First-principles data

r²SCAN predicts that monoclinic Ta₅₅Sb₈Se₁₀ [C2, no. 5] has a unit cell volume of 2809 Å³ and a number of atoms in the cell of 146.